Simulation summary

| Crystal | Space group | Case | Theory | Result |
|---|---|---|---|---|
| Sr₅AgGa₂ | I4/mcm, #140 | - | DFT (r2SCAN) | mean atomic volume 35.7 Å³/atom |
| Na₂LiCrH₆ | Fm3̄m, #225 | - | DFT (r2SCAN) | Vzz(Na) 0.00 ×10²¹ V/m²; Vzz(Li) 0.00 ×10²¹ V/m²; Vzz(Cr) -0.014 ×10²¹ V/m²; ηQ(Cr) 0.00; magnitude of CQ(Cr) 0.049 MHz; Cr NQR frequency ν_NQR (highest line) 0.025 MHz |
| BaZrN₂ | P4/nmm, #129 | - | full matrix elements in PBEsol, on HSE06's bands | electron mobility calculated with full electron–phonon matrix elements 95 cm²/(V s); hole mobility μh (full matrix elements) 38 cm²/(V s) |
| AgTaTe₄ | P1̄, #2 | - | r²SCAN+rVV10 | average QTAIM charge of Ag 0.17 e; average QTAIM charge of Ta 1.32 e; average QTAIM charge of Te -0.37 e |
| MgCd2Zn3O6 | P3m1 | - | mBJ | effective mass of electrons 0.42 m_e |
| Th₅Os₂Au₂ | Cmce, #64 | - | DFT (r2SCAN) | average volume of thorium atoms by Bader partitioning 23.6 Å^3; average volume of osmium atoms by Bader partitioning 26.8 Å^3; average volume of gold atoms by Bader partitioning 32.3 Å^3 |
| Rb₃Al₂Bi₃ | Cmcm, #63 | - | hybrid DFT (HSE06) | calculated VBM–CBM gap 0.85 eV |
| V₄Al | Fmmm, #69 | on the lattice of Nb4Al | DFT (LDA) | calculated VBM–CBM gap 0.00 eV |
| La₄Ni₃Rh | Pmm2, #25 | - | DFT (r2SCAN) | ρλ along the worst axis 29.3 ×10⁻¹⁶ Ω m² |
| TaCrP₄ | Cm, #8 | - | DFT (r2SCAN) | Vzz(Ta) 10.7 ×10²¹ V/m²; ηQ(Ta) 0.45; magnitude of CQ(Ta) 823 MHz; Ta NQR frequency ν_NQR (highest line) 173 MHz; Vzz(Cr) -3.15 ×10²¹ V/m²; ηQ(Cr) 0.29 |
| Ca₅Bi₃F | I4/mcm, #140 | O on the F site (O_F) | r²SCAN+rVV10 with HSE06 band edges | trap level Et − Ev (-1/0) 0.01 eV; trap depth Ec − Et (-1/0) 0.42 eV |
| Sr₂TaPt₇P₃ | I4̄m2, #119 | - | DFT (r2SCAN) | absorption cross section per unit volume of a small sphere in water from 400 to 700 nm 14 μm²/μm³; absorption cross section per unit volume of a small sphere in water from 700 to 1350 nm 5.2 μm²/μm³ |
| Sr₂TaMoO₆ | Fm3̄m, #225 | - | r²SCAN+U | average QTAIM charge of Sr 1.65 e; average QTAIM charge of Ta 2.96 e; average QTAIM charge of Mo 2.01 e; average QTAIM charge of O -1.38 e |
| SrOs₂O₆ | P3̄1m, #162 | (101̄1) surface plane, 10.2 Å film | hybrid DFT (HSE06) | calculated direct band gap 0.258 eV |
| brannerite-type cadmium metavanadate | - | vacancy on the vanadium sublattice (v_V), in the growth that favours it most | r²SCAN with HSE06 band edges | formation energy (charge +1, Fermi level at VBM) 4.87 eV; formation energy (charge 0, Fermi level at VBM) 5.75 eV; formation energy (charge -1, Fermi level at VBM) 7.07 eV; formation energy (charge -2, Fermi level at VBM) 9.52 eV; formation energy (charge -4, Fermi level at VBM) 15.78 eV; formation energy (charge -5, Fermi level at VBM) 18.35 eV |
| HfZrSi₂ | Pmc2₁, #26 | - | DFT (r2SCAN) | DOS at the Fermi level 0.21 per eV per atom |
| Ca15RuO16 | Im-3m | - | DFT (r2SCAN) | enthalpy of formation -3.03 eV per atom |
| La₄MgPd | F4̄3m, #216 | - | DFT (r2SCAN) | DOS at the Fermi level 1.01 per eV per atom |
| Sr3(BO3)As | P63/mmc | at 600 K | DFT (r2SCAN) | lattice thermal conductivity (κl) along [100] 1.6 W m⁻¹ K⁻¹; κL along b 1.6 W m⁻¹ K⁻¹; lattice thermal conductivity κl in the c direction 1.3 W m⁻¹ K⁻¹ |
| Bi3Zn2Ta3O14 | R-3m | - | r²SCAN+U, scaled to measurement | Mn²⁺ emission energy (r2SCAN+U) 1.68 eV |
| tetragonal AlGaAs₂ (001) [zincblende (100)] deposited on zinc-blende BeTe (100), coincidence cell 2 | - | - | r²SCAN+rVV10 | minimum distance across the interface 2.25 angstrom |
| Hg₄CdTeSe₄ | I4̄m2, #119 | - | r²SCAN+rVV10 | Vzz(Cd) 1.80 ×10²¹ V/m²; ηQ(Cd) 0.00; Vzz(Te) 8.83 ×10²¹ V/m²; ηQ(Te) 0.00 |
| CoRuIr₃ | C2/m, #12 | - | DFT (r2SCAN) | Vzz(Co) -1.77 ×10²¹ V/m²; ηQ(Co) 0.46; magnitude of CQ(Co) 17.9 MHz; Co NQR frequency ν_NQR (highest line) 3.76 MHz; Vzz(Ru) 0.78 ×10²¹ V/m² |
| Li4MnW3O12 | P1 | - | r²SCAN+U | maximum local magnetic moment 4.06 μB; Js 0.00 T; energy gain of the FM state over the most stable alternative spin configuration -4 meV per magnetic atom |
| C₁₃H₈BrN₃O | P1̄, #2 | - | r²SCAN+rVV10 | magnitude of CQ(Br) 657 MHz; Br NQR frequency ν_NQR (highest line) 329 MHz |
| InGaMo₂O₈ | P3̄m1, #164 | - | r²SCAN+U | m*_DOS (electrons) 9.1 m_e; CB effective density of states at room temperature 6.9e+20 cm^-3; energy separation between the two lowest conduction bands 0.00 eV; hole effective mass 4.9 m_e; mh* (DOS) 12 m_e; effective valence band density of states (300 K) 1e+21 cm^-3 |
| MnTi(SO₄)₃ | R3c, #161 | - | r²SCAN+U | antiferromagnetic-to-paramagnetic transition temperature 5.2 K; T_MFA 7.2 K; Curie–Weiss θ -6.8 K; magnon bandwidth W 0.75 meV; maximum magnon velocity 0.45 km/s |
| Zn₂Ni₃O₈ | P6₃mc, #186 | at 600 K | r²SCAN+U | lattice component of thermal conductivity (κl) 6.7 W m⁻¹ K⁻¹; lattice thermal conductivity without isotope scattering 6.8 W m⁻¹ K⁻¹; lattice thermal conductivity at a grain size of 100 nm 4.8 W m⁻¹ K⁻¹; thermal diffusivity of the lattice 1.7 mm²/s; heat capacity at constant volume (Cv) 3.88 MJ/(m³ K); anharmonic phonon line width in % of frequency (heat-capacity-weighted average) 1.9 |
| FePd3 | I4/mmm | - | r²SCAN + SOC | orbital contribution to the Fe magnetic moment with spins oriented along the c axis 0.050 μB |
| Pd₈PtCu₂ | C2/m, #12 | - | DFT (r2SCAN) | ρλ along the worst axis 11.7 ×10⁻¹⁶ Ω m²; transport spin polarization 15 % |
| RbRhNp₂S₄ | Cmcm, #63 | - | DFT (r2SCAN) | DOS at the Fermi level 0.38 per eV per atom |
| RhPdAl | I4mm, #107 | - | DFT (r2SCAN) | Vzz(Al) -0.09 ×10²¹ V/m²; ηQ(Al) 0.00; magnitude of CQ(Al) 0.303 MHz; Al NQR frequency ν_NQR (highest line) 0.091 MHz |